Calculated properties

We ran r2SCAN+rVV10 on Y2SnBi (No. 63) and found that its L* (CIELAB colour) is 72, its color coordinate a* is 0.00, its yellowness (b*) is -2 and its chroma (C*ab) is 2.
When Ni7B3 (No. 186) is calculated with r²SCAN, the L* (CIELAB colour) is 78, the color coordinate a* is 2, the yellowness (b*) is 7 and the chroma (C*ab) is 7.
When ScRhSb2 (No. 164) is calculated with r²SCAN, the L* (CIELAB colour) is 77, the color coordinate a* is -2, the yellowness (b*) is 8 and the chroma (C*ab) is 9.
We ran r²SCAN on NiIrSn2 (No. 58) and found that its L* (CIELAB colour) is 77, its color coordinate a* is 0.00, its yellowness (b*) is 9 and its chroma (C*ab) is 9.
When Y4Bi2SbAs (P2/m) is calculated with r2SCAN+rVV10, the L* (CIELAB colour) is 67, the color coordinate a* is 3, the yellowness (b*) is -1 and the chroma (C*ab) is 3.
We ran r²SCAN on YPtAu2 (I-4m2) and found that its L* (CIELAB colour) is 78, its color coordinate a* is 3, its yellowness (b*) is 1 and its chroma (C*ab) is 3.
When Pd2CuZn8 (No. 2) is calculated with r²SCAN, the L* (CIELAB colour) is 84, the color coordinate a* is -1, the yellowness (b*) is 4 and the chroma (C*ab) is 4.
We ran r2SCAN+rVV10 on AgAu2Te4 (No. 88) and found that its L* (CIELAB colour) is 78, its color coordinate a* is -4, its yellowness (b*) is 7 and its chroma (C*ab) is 8.
When ordered Ba0.5Sr0.5 (No. 187) is calculated with r²SCAN, the L* (CIELAB colour) is 79, the color coordinate a* is -2, the yellowness (b*) is -8 and the chroma (C*ab) is 8.
We ran r²SCAN on SrCa3Zn8 (R3m) and found that its L* (CIELAB colour) is 88, its color coordinate a* is 6, its yellowness (b*) is 1 and its chroma (C*ab) is 6.
We ran r2SCAN+rVV10 on SnAsSe4 (No. 12) and found that its L* (CIELAB colour) is 64, its color coordinate a* is -1, its yellowness (b*) is -5 and its chroma (C*ab) is 6.
When MgGa2P2 (P63/mmc) is calculated with r²SCAN, the L* (CIELAB colour) is 68, the color coordinate a* is -1, the yellowness (b*) is -5 and the chroma (C*ab) is 5.
When NbMo14Cr (No. 123) is calculated with r²SCAN, the L* (CIELAB colour) is 83, the color coordinate a* is -1, the yellowness (b*) is 3 and the chroma (C*ab) is 3.
When ordered Sr0.5Ca0.5IrN (No. 115) is calculated with r²SCAN, the L* (CIELAB colour) is 72, the color coordinate a* is 17, the yellowness (b*) is -6 and the chroma (C*ab) is 18.
When CoNiP (F-43m) is calculated with r²SCAN, the L* (CIELAB colour) is 77 and the chroma (C*ab) is 8.
We ran r²SCAN on Nb2CoRh (P4/mmm) and found that its L* (CIELAB colour) is 82, its color coordinate a* is 0.00, its yellowness (b*) is 4 and its chroma (C*ab) is 4.
We ran r²SCAN on ScTi2AuN (P4/mmm) and found that its L* (CIELAB colour) is 77, its color coordinate a* is -1, its yellowness (b*) is 0.00 and its chroma (C*ab) is 1.
We ran r²SCAN on La2RuIr3Si4 (No. 115) and found that its L* (CIELAB colour) is 75, its color coordinate a* is 0.00, its yellowness (b*) is 2 and its chroma (C*ab) is 2.
When Y5CuAg4 (No. 123) is calculated with r²SCAN, the L* (CIELAB colour) is 70, the color coordinate a* is 7, the yellowness (b*) is 7 and the chroma (C*ab) is 10.
We ran r2SCAN+rVV10 on SrPtSb (No. 187) and found that its L* (CIELAB colour) is 71, its color coordinate a* is 10, its yellowness (b*) is 2 and its chroma (C*ab) is 10.
When Ir2Pd3 (No. 166) is calculated with r²SCAN, the L* (CIELAB colour) is 90, the color coordinate a* is 0.00, the yellowness (b*) is 3 and the chroma (C*ab) is 3.
When Ag2SF (No. 74) is calculated with r²SCAN, the L* (CIELAB colour) is 63, the color coordinate a* is 10, the yellowness (b*) is 25 and the chroma (C*ab) is 27.
When LiBaPd2Ge2 (P-3m1) is calculated with r²SCAN, the L* (CIELAB colour) is 81, the color coordinate a* is -10, the yellowness (b*) is 14 and the chroma (C*ab) is 17.
We ran r2SCAN+rVV10 on Nb2NiTe5 (No. 63) and found that its L* (CIELAB colour) is 73, its color coordinate a* is -4, its yellowness (b*) is 11 and its chroma (C*ab) is 11.
We ran r²SCAN on Sr2Pt4In3Sb (No. 115) and found that its L* (CIELAB colour) is 84, its color coordinate a* is 0.00, its yellowness (b*) is 10 and its chroma (C*ab) is 10.
We ran r²SCAN on PdAgZn2 (No. 10) and found that its L* (CIELAB colour) is 89, its color coordinate a* is 2, its yellowness (b*) is 24 and its chroma (C*ab) is 24.
We ran r²SCAN on ordered Mg2In2.5Al0.5 (No. 83) and found that its L* (CIELAB colour) is 95, its color coordinate a* is -1, its yellowness (b*) is 0.00 and its chroma (C*ab) is 1.
We ran r²SCAN on TlMnSe2 (R-3m) and found that its L* (CIELAB colour) is 60, its color coordinate a* is 3, its yellowness (b*) is -3 and its chroma (C*ab) is 4.
When Ta4GeC2As (No. 187) is calculated with r²SCAN, the L* (CIELAB colour) is 78, the color coordinate a* is 6, the yellowness (b*) is 5 and the chroma (C*ab) is 7.
When Sr2AuSn (No. 123) is calculated with r²SCAN, the L* (CIELAB colour) is 77, the color coordinate a* is 2, the yellowness (b*) is 5 and the chroma (C*ab) is 6.
We ran r²SCAN on La2AgZn3Ge4 (No. 115) and found that its L* (CIELAB colour) is 80, its color coordinate a* is 0.00, its yellowness (b*) is -1 and its chroma (C*ab) is 1.
We ran r²SCAN on Ca2MgIn (No. 63) and found that its L* (CIELAB colour) is 85, its color coordinate a* is 0.00, its yellowness (b*) is 6 and its chroma (C*ab) is 6.